Computed values

Q: What does MACE-MPA-0 (machine-learned potential) give for cubic Nb3ZrN4 in Pm-3m?
A: The volume of the conventional unit cell (Z = 1) is 90.89 Å³.

Q: What does r2SCAN+rVV10 give for Cu3VS3 in R3c?
A: The volume of the conventional unit cell (hexagonal axes) is 692.2 Å³ and the number of atoms in the cell is 42.

Q: What does HSE06 give for orthorhombic ZnAlAsO in Pca21?
A: The volume of the conventional unit cell is 264.6 Å³ and the number of atoms in the cell is 16.

Q: What does r2SCAN give for Mn5Ga2Si in I4/mmm?
A: The volume of the conventional unit cell (16 atoms) is 205.0 Å³ and the volume per atom is 12.81 Å³.

Task: estimate the HSE06 result for cubic FeMn in Pm-3m (remark: doubtful).
Answer: volume of the conventional unit cell 29.82 Å³ and number of atoms in the cell 2

Task: estimate the r2SCAN+D4 result for In5P3Sb2 in R3m.
Answer: volume of the conventional unit cell (hexagonal axes) 871.3 Å³ and number of formula units Z 3

Task: estimate the PBEsol result for rhombohedral PbSnSSe in R3m.
Answer: volume of the conventional unit cell (hexagonal axes, 12 atoms) 402.0 Å³ and volume per atom 33.50 Å³

Q: What does PET-OMat-S (machine-learned potential) give for Y2CoGe in Amm2?
A: The volume of the conventional unit cell is 172.0 Å³ and the number of atoms in the cell is 8.

Q: What does r2SCAN give for rhombohedral LaFe8Sc15S32 in R-3m?
A: The volume of the conventional unit cell (hexagonal axes) is 3530 Å³ and the number of atoms in the cell is 168.

Q: What does r2SCAN give for hexagonal FeNiSi in P-62m?
A: The volume of the conventional unit cell (Z = 3) is 103.9 Å³.

Q: What does r2SCAN give for cubic EuPd5 in F-43m?
A: The volume of the conventional unit cell is 423.1 Å³ and the number of formula units Z is 4.

Task: estimate the r2SCAN+D3(BJ)-ATM result for Y5OSe4 in I4/m.
Answer: volume of the conventional unit cell (Z = 2) 433.8 Å³

Q: What does PBEsol give for orthorhombic Y5ScRh3Pd3 in Imm2?
A: The volume of the conventional unit cell is 468.1 Å³ and the number of formula units Z is 2.

Task: estimate the PBEsol+D3 result for Al2C in P63/mmc.
Answer: volume of the conventional unit cell 77.78 Å³ and number of atoms in the cell 6

Q: What does HSE06 give for orthorhombic Li2MgBr2Cl2 in Cmmm?
A: The volume of the conventional unit cell (Z = 2) is 302.6 Å³.

Task: estimate the SevenNet-l3i5 (machine-learned potential) result for orthorhombic Hf3Co in Cmcm.
Answer: volume of the conventional unit cell (Z = 4) 307.7 Å³

Task: estimate the r2SCAN+rVV10 result for tetragonal MgGaAlSe4 in I-4.
Answer: volume of the conventional unit cell (Z = 2) 351.3 Å³

Q: What does PBEsol give for AuCu2Sn3 in P63/mmc?
A: The volume of the conventional unit cell is 235.7 Å³ and the number of formula units Z is 2.

Q: What does r2SCAN+rVV10 give for Ba2ZnSi3 in P6/mmm?
A: The volume of the conventional unit cell is 306.1 Å³ and the number of formula units Z is 2.

Q: What does PBEsol give for Ag4S3 in I41/amd?
A: The volume of the conventional unit cell (Z = 4) is 656.8 Å³ and the volume per atom is 23.46 Å³.

Q: What does MACE-MPA-0 (machine-learned potential) give for PbZn2O3 in Immm?
A: The volume of the conventional unit cell (Z = 2) is 158.6 Å³ and the volume per atom is 13.22 Å³.

Task: estimate the r2SCAN result for beta-HfMo2O8 in C2/c.
Answer: volume of the conventional unit cell 568.0 Å³ and number of atoms in the cell 44

Task: estimate the rigid-ion Morse (force field) result for post-perovskite MgGeO3 in Cmcm.
Answer: volume of the conventional unit cell 187.9 Å³, number of atoms in the cell 20 and volume per atom 9.395 Å³

Q: What does r2SCAN+rVV10 give for tetragonal Li2TlBr3 in P-4m2?
A: The volume of the conventional unit cell is 159.5 Å³, the number of atoms in the cell is 6 and the volume per atom is 26.59 Å³.